Calculated properties

Calculations on beta-Sb2Te3 with PBE+D3(BJ) yield a unit-cell volume (20 atoms) of 616.8 Å³. With rev-vdW-DF2, we obtain for ordered Hf0.5Zr0.5SeTe [P-3m1, No. 164] a unit-cell volume (12 atoms) of 330.7 Å³. With PET-MAD-S 1.6+D3(BJ) (machine-learned potential), we obtain for beta-N4Si3 a volume of the conventional unit cell (Z = 2) of 144.3 Å³. With optB88-vdW, we obtain for BaCuFSe [P4/nmm, No. 129] a cell volume V (8 atoms) of 164.6 Å³. Calculations on Li2O [Pn-3m, No. 224] with PBEsol yield a unit-cell volume (Z = 2) of 70.85 Å³. With r²SCAN, we obtain for NaTi3S6 [R-3] a unit cell volume (hexagonal axes) of 645.3 Å³, a number of atoms in the cell of 30 and a volume per atom of 21.51 Å³. With SCAN0, we obtain for Mg2P4PbSi [I-4, No. 82] a unit-cell volume of 367.6 Å³, a number of formula units Z of 2 and a volume per atom of 22.97 Å³. With rev-vdW-DF2, we obtain for F4Ge [I-43m, No. 217] (remark: doubtful: two programs disagree under rev-vdW-DF2) a unit-cell volume (Z = 2) of 157.5 Å³. Calculations on C2Ge3Sn [P3m1, No. 156] with PET-MAD-S 1.6 (machine-learned potential) yield a unit-cell volume of 100.6 Å³ and a number of formula units Z of 1. With r²SCAN, we obtain for TiGeO3 [R-3] a cell volume (hexagonal axes) of 435.3 Å³ and a number of atoms in the cell of 30. With r²SCAN, we obtain for AsCa15Hf15LaO48 [P1, No. 1] a unit cell volume (80 atoms) of 1026 Å³ and a volume per atom of 12.82 Å³. With r²SCAN+rVV10, we obtain for CaI2Li2Te [R3m, No. 160] a unit cell volume (hexagonal axes, 18 atoms) of 580.7 Å³ and a volume per atom of 32.26 Å³. Calculations on Mn2MoP12 [C2/c, No. 15] with r²SCAN+rVV10 yield a volume of the unit cell of 863.4 Å³, a number of atoms in the cell of 60 and a volume per atom of 14.39 Å³. With MACE-MPA-0 (machine-learned potential), we obtain for ordered Cd1.5Zn0.5SnO3 [C2, No. 5] a cell volume V of 437.4 Å³ and a number of atoms in the cell of 24. With r²SCAN, we obtain for Pt2Ni3CoAl6 [Amm2] a cell volume (Z = 2) of 302.4 Å³. Calculations on ZnPbTeO6 [P312] with PET-OMat-S (machine-learned potential) yield a conventional cell volume of 113.4 Å³, a number of formula units Z of 1 and a volume per atom of 12.60 Å³. Calculations on Ce2RuFeSi2 [P-4m2] with PET-OMat-S (machine-learned potential) yield a unit-cell volume of 114.8 Å³ and a number of atoms in the cell of 6. Calculations on CdCl2Mg [P63/mmc, No. 194] with rVV10 yield a unit cell volume of 222.9 Å³ and a number of formula units Z of 2. Calculations on spinel Ga2O4Zn with r²SCAN yield a cell volume V (Z = 8) of 577.4 Å³. Calculations on BiRhTe [P213, No. 198] with rev-vdW-DF2 yield a cell volume (12 atoms) of 283.8 Å³ and a volume per atom of 23.65 Å³. Calculations on F6O2SiZn3 [P-3m1, No. 164] with r²SCAN+D3(BJ) yield a cell volume (12 atoms) of 144.6 Å³. With r²SCAN+U, we obtain for calcite-type BFeO3 a volume of the conventional unit cell (hexagonal axes, 30 atoms) of 270.3 Å³. Calculations on C4H12Cl2CoN20 [P4nc] with r²SCAN yield a unit cell volume (Z = 2) of 783.2 Å³. Calculations on Ba3O7Os [P4/mbm, No. 127] with r²SCAN yield a unit cell volume (Z = 2) of 349.1 Å³ and a volume per atom of 15.87 Å³.